{"formula": "GaBNP", "sg": "P3m1", "case": "at 6 GPa", "xc": "r2SCAN meta-GGA", "volume [Å³ per atom]": 11.4}